Simulation summary

| Compound | Symmetry | Method | Result |
|---|---|---|---|
| iron germanium sulfide (Fe$_{2}$GeS$_{4}$) | Pmn2$_{1}$ | r2SCAN meta-GGA | unit cell volume 296.5 Å³; number of atoms in the cell 14 |
| Ba2Zr2Ti3O12 | R-3 | PET-OMat-S (machine-learned potential) | unit cell volume (hexagonal axes, Z = 3) 754.0 Å³ |
| Sc$_{3}$BSn | Pm$\bar{3}$m | revTPSS | unit cell volume (5 atoms) 99.06 Å³; volume per atom 19.81 Å³ |
| LaIr$_{3}$Ni$_{2}$ | P6/mmm | optB88-vdW | unit cell volume (Z = 1) 99.53 Å³; volume per atom 16.59 Å³ |
| Ti$_{3}$Sn | Pm$\bar{3}$m | PET-OMAD-S (machine-learned potential) | unit cell volume (Z = 1) 69.48 Å³; volume per atom 17.37 Å³ |
| Nd$_{2}$Ni$_{2}$Rh | Cmce | r2SCAN meta-GGA | unit cell volume 381.4 Å³; number of formula units Z 4; volume per atom 19.07 Å³ |
| CsCeF4 | Pnma | r²SCAN+U | unit cell volume (Z = 4) 427.2 Å³; volume per atom 17.80 Å³ |
| Sr$_{5}$LaMg$_{2}$Ag$_{4}$ | I4/mmm | HISS | unit cell volume 783.0 Å³; number of formula units Z 2 |
| SrRh2Sb2 | P3221 | DFT-LDA | unit cell volume (Z = 3) 351.4 Å³ |
| selenium (Se) | Pm$\bar{3}$m | HSE03 | unit cell volume (1 atom) 21.87 Å³ |
| CaYPt$_{2}$ | Amm2 | BLYP | unit cell volume 190.5 Å³; number of formula units Z 2; volume per atom 23.81 Å³ |
| KO | P-62m | DFT (PBE) | unit cell volume 226.6 Å³; number of atoms in the cell 12 |